[r2SCAN+D3(BJ)] Mg3RuC4 (Immm): cell volume (Z = 2) = 175.0 Å³
[HSE06] tetragonal MgCu2ZnAs2 (#99): unit cell volume = 97.02 Å³, number of formula units Z = 1
[PBE] rock salt ZrN: unit cell volume = 97.41 Å³, number of atoms in the cell = 8
[r²SCAN] trigonal LaNb7O19 (#150): cell volume V = 681.5 Å³, number of atoms in the cell = 54, volume per atom = 12.62 Å³
[r2SCAN+U] monoclinic NaCuCrCl6 (#5): unit cell volume (18 atoms) = 406.8 Å³
[r2SCAN+rVV10] rhombohedral CaAcPTe (#160): unit cell volume (hexagonal axes, Z = 3) = 379.6 Å³
[r²SCAN] tetragonal PtPdCd4 (#123): conventional cell volume (6 atoms) = 130.2 Å³
[r²SCAN] orthorhombic BaFeO2F (#74): unit cell volume (20 atoms) = 267.6 Å³
[PW91] Rh: cell volume V (4 atoms) = 56.67 Å³, volume per atom = 14.17 Å³
[rev-vdW-DF2] orthorhombic CoTe2 (Pnnm): unit-cell volume (6 atoms) = 130.1 Å³, volume per atom = 21.68 Å³
[PBE] B2 FeCo (Pm-3m): unit-cell volume = 22.95 Å³, number of atoms in the cell = 2
[GAM] orthorhombic Ti2N2O (#36): volume of the unit cell (Z = 4) = 333.4 Å³